Computed values

r2SCAN predicts that monoclinic PtSiSb (#14) (at 300 K) has a 3rd-order/2nd-order force ratio in percent for thermal displacements with classical statistics of 14, a percent of heat-carrying phonon scattering due to four-phonon processes of 4 and a coherence contribution to lattice thermal conductivity in percent of 0.00.